Simulation summary

| Compound | Space group | Case | Method | Remark | Result |
|---|---|---|---|---|---|
| ZrCuAs2 | #139 | - | DFT-r2SCAN | - | ⟨q_Bader⟩(Zr) 1.65 e; ⟨q_Bader⟩(Cu) 0.10 e; ⟨q_Bader⟩(As) -0.88 e |
| h-BN | P63/mmc | Be on B's site next to Mg on B's site | DFT-HSE06 | Be_B–Mg_B(+2) can rearrange into a lower defect | pairing energy for Fermi level at the valence band maximum (positive = bound) 1.25 eV |
| InAl2P3 | Imm2 | - | DFT-HSE06 | - | calculated minimum direct band gap 2.33 eV |
| Al2MoO6 | #136 | - | DFT-r2SCAN | - | elastic modulus c11 321 GPa; elastic modulus c12 199 GPa; elastic modulus c13 142 GPa; elastic modulus c33 516 GPa; elastic modulus c44 144 GPa; elastic modulus c66 232 GPa |
| Y2NiAl8 | #123 | - | DFT-r2SCAN | - | E_f -0.5 eV/atom |
| Hf2Pd/GaAs (100) Schottky junction | - | - | r²SCAN with HSE06 band edges | this method failed its lab check | n-type SBH 0.49 eV; p-type SBH 0.73 eV |
| Mg2ZrRh4Ga | P4/mmm | - | DFT-r2SCAN | - | V/N 15 Å³ per atom |
| Fe3Ni2Pt4 | #12 | - | DFT-r2SCAN | - | worst-axis resistivity scaling figure of merit ρ_0 × λ 17.0 ×10⁻¹⁶ Ω m²; transport spin polarisation 67 % |